compound & space group & functional & result \\
\hline
orthorhombic GdSI & Pmmn, no. 59 & r2SCAN+rVV10, quasi-harmonic to first order, at constant pressure, with the electrons' part, if any & heat capacity at constant pressure at 300 K by r2SCAN 72.6 J/(mol K) \\
orthorhombic CuZnAl & Imm2, no. 44 & r2SCAN meta-GGA & energy above hull 93 meV/atom; cohesive energy 3.06 eV/atom; states at Fermi level 0.20 per eV per atom; unenhanced Sommerfeld coefficient 1.44 mJ/(mol K²); density 6.39 g/cm³ \\
monoclinic SnSbSe2 & P21/m, no. 11 & r2SCAN+rVV10 & energy above hull 90 meV/atom; cohesive energy 3.19 eV/atom; states at Fermi level 0.18 per eV per atom; unenhanced Sommerfeld coefficient 1.72 mJ/(mol K²); density 5.88 g/cm³; formation energy with spin-orbit coupling -0.264 eV/atom \\
orthorhombic RuAg6Pd2 & Immm, no. 71 & PBEsol+DMFT & electronic heat capacity coefficient γ 59.490 mJ/(mol K²) \\